Computed values

barium perchlorate (Fddd, #70) by r2SCAN => G-modulus 16 GPa, tensile modulus 41 GPa
K2BiAlTe4 (I-42m, #121) by r2SCAN+rVV10 => effective mass of conduction electrons within the a–b plane 0.71 m₀, conduction-band effective mass along c 0.25 m₀
Y4Fe3Al16 (P4/mmm, #123) by r2SCAN => D(EF) 0.32 per eV per atom
C16H17NO3S2 (P-1, #2) by r2SCAN => r2SCAN gap without SOC 2.37 eV
KBePaS4 (P2_1/m, #11) by r2SCAN => distance to the convex hull 43 meV atom⁻¹, E_coh per atom 4.87 eV per atom, theoretical density 4.21 g/cm3, formation energy with SOC -1.612 eV per atom
lithium beryllium phosphate (R3, #146) by r2SCAN => distance to the convex hull 0.0 meV atom⁻¹, E_coh per atom 5.58 eV per atom, theoretical density 2.71 g/cm3
Rb3CeU2S6 (C2/m, #12) by r2SCAN+rVV10 => m*h,a 1.8 m₀, hole effective mass along b 1.8 m₀, hole effective mass perpendicular to the ab plane 42 m₀
rock-salt praseodymium nitride, holes by HSE06 => maximum power factor divided by relaxation time at 300 K with a Seebeck coefficient magnitude of at least 100 μV/K 36 ×10¹⁰ W/(m K² s)
triclinic cobalt metavanadate(100) surface, terminated by 2 O, with O, 2 V and 2 O beneath by r2SCAN+U => outward displacement of the outermost O atoms relative to the slab centre 0.28 angstrom
Mn2VO4 (Cm, #8) by r2SCAN+U => magnetic moment per atom 0.86 μB per atom
Mg2IrZn2(110) surface (C2/c, #15), 8.5 Å film by r2SCAN => workfunction 3.67 eV
MgGaBi (Pnma, #62) by r2SCAN+rVV10 => D(EF) 0.17 per eV per atom
Si2C3 (Imma, #74), +2.4% biaxial strain in the (010) plane by MS1 (remark: doubtful: the k-mesh, or the interpolation on it, may be too coarse) => density of electronic states g(E) within roughly 0.2 eV on either side of the Fermi level 0.212 states/eV per atom
BeB2CN4 (I-42m) by HSE06 => cell volume per atom 5.9 Å^3/atom
orthorhombic yttrium fluoride, H hopping between interstitial positions, 1- charge state by HSE06 (remark: this method missed its lab check) => migration energy for three-dimensional diffusion 0.46 eV
InGa2Cl7 (Pna2_1, #33) by r2SCAN+rVV10 => m*h,a 1.3 m₀, c-axis hole effective mass 2.9 m₀, hole effective mass along b 3.0 m₀